Formula; Space group; System; Functional; Result
LaOsSi3; I4mm; lattice parameters set to LaFeSi3 values; DFT-PBEsol; lowest Γ-point phonon frequency excluding acoustic modes (imaginary reported as negative) 131.4 cm⁻¹
CaSiN2; Pbca; B_Si; the study of a defect (r2SCAN, along one configuration coordinate); "Huang-Rhys factor of the defect 12.4; width of the acceptor-related luminescence band at room temperature 0.687 eV"
Ag(100)–1L WS2 interface; -; -; r2SCAN+rVV10; "work of adhesion W_adh for rigid separation 0.677 J m-2; interlayer spacing at the contact 2.68 Å; contact work function 4.35 eV"
La2CuNpS5; Cmc21; -; DFT-r2SCAN; "μ0M 0.23 T; spin polarization of the density of states at the Fermi level 66 %"